First-principles data

When Fe3Ge (Fm-3m) (+2.4% uniaxial strain along [111]) is calculated with PBEsol+SOC, the theoretical band gap is 0.00 eV.

When SrB2Se4 (R-3) is calculated with HSE, the theoretical band gap is 3.21 eV.